Computed values

Calculations on the hafnium tungsten silicide HfW2Si6 (C2/m) with DFT-PBEsol yield a unit cell volume of 255.5 Å³, a number of formula units Z of 2 and a volume per atom of 14.19 Å³.

Calculations on intermetallic Ti3Ni4 (I4/mmm) with PET-OMat-S (machine-learned potential) yield a unit cell volume (14 atoms) of 183.5 Å³.